[r2SCAN and HSE06] orthorhombic Ba5Ru2O10 in C222_1: largest longitudinal piezoelectric stress constant = 0.07 C/m2, effective d_33 along the optimum direction = 1.0 pC/N, maximum piezoelectric strain constant in shear = 2.9 pC/N, hydrostatic piezoelectric strain coefficient (magnitude) = 0.0 pC/N, longitudinal g_max = 5.6 mV m/N, highest electromechanical coupling constant K² (thickness mode) = 0.0 %
[r2SCAN meta-GGA] tetragonal Hg2CdZnS4 in I-42m: largest longitudinal piezoelectric stress constant = 0.57 C/m2, effective d_33 along the optimum direction = 10.4 pC/N, maximum piezoelectric strain constant in shear = 20.6 pC/N, hydrostatic piezoelectric strain coefficient (magnitude) = 0.0 pC/N, longitudinal g_max = 72.4 mV m/N, highest electromechanical coupling constant K² (thickness mode) = 2.3 %
[r2SCAN meta-GGA] tetragonal MgZnO2 in I-42d: largest longitudinal piezoelectric stress constant = 0.90 C/m2, effective d_33 along the optimum direction = 6.0 pC/N, maximum piezoelectric strain constant in shear = 10.4 pC/N, hydrostatic piezoelectric strain coefficient (magnitude) = 0.0 pC/N, longitudinal g_max = 85.5 mV m/N, highest electromechanical coupling constant K² (thickness mode) = 5.3 %
[r2SCAN meta-GGA] PtSnS in Pca21: largest longitudinal piezoelectric stress constant = 0.23 C/m2, effective d_33 along the optimum direction = 1.6 pC/N, maximum piezoelectric strain constant in shear = 2.9 pC/N, hydrostatic piezoelectric strain coefficient (magnitude) = 0.6 pC/N, longitudinal g_max = 7.6 mV m/N, highest electromechanical coupling constant K² (thickness mode) = 0.1 %